We ran r2SCAN+rVV10 shifted to the HSE06 gap on Cs2NaYAt6 (Fm-3m) and found that its direct absorption onset at α = 10 μm⁻¹ is 4.00 eV, its direct contribution to the absorption coefficient at 589 nm is 0.00 per μm and its theoretical maximum power conversion efficiency of a 0.5 μm thick solar cell from direct absorption is 0.4 %.
When As1 O3 Rb3 (P2₁3) is calculated with r2SCAN shifted to the HSE06 gap, the direct absorption onset at α = 10 μm⁻¹ is 4.57 eV, the direct contribution to the absorption coefficient at 589 nm is 0.00 per μm and the theoretical maximum power conversion efficiency of a 0.5 μm thick solar cell from direct absorption is 0.0 %.
We ran r2SCAN shifted to the HSE06 gap on Ca4Mg4Ru3H22 (P-43m) and found that its direct absorption onset at α = 10 μm⁻¹ is 5.18 eV, its direct contribution to the absorption coefficient at 589 nm is 0.00 per μm and its theoretical maximum power conversion efficiency of a 0.5 μm thick solar cell from direct absorption is 0.0 %.
When O12 Pa1 Tl4 U3 (Im-3m) is calculated with r2SCAN+U shifted to the HSE06 gap, the direct absorption onset at α = 10 μm⁻¹ is 4.83 eV, the direct contribution to the absorption coefficient at 589 nm is 0.00 per μm and the theoretical maximum power conversion efficiency of a 0.5 μm thick solar cell from direct absorption is 0.1 %.
We ran r2SCAN+U shifted to the HSE06 gap on rubinite (Ca₃Ti₂Si₃O₁₂) and found that its direct absorption onset at α = 10 μm⁻¹ is 6.19 eV, its direct contribution to the absorption coefficient at 589 nm is 0.00 per μm and its theoretical maximum power conversion efficiency of a 0.5 μm thick solar cell from direct absorption is 0.4 %.
We ran r2SCAN+U shifted to the HSE06 gap on F6 Fr2 Tl1 V1 (R-3m) and found that its direct absorption onset at α = 10 μm⁻¹ is 7.47 eV, its direct contribution to the absorption coefficient at 589 nm is 0.00 per μm and its theoretical maximum power conversion efficiency of a 0.5 μm thick solar cell from direct absorption is 0.1 %.
When Hf1 O6 Ra2 Sn1 (Fm-3m) is calculated with r2SCAN shifted to the HSE06 gap, the direct absorption onset at α = 10 μm⁻¹ is 6.23 eV, the direct contribution to the absorption coefficient at 589 nm is 0.00 per μm and the theoretical maximum power conversion efficiency of a 0.5 μm thick solar cell from direct absorption is 0.0 %.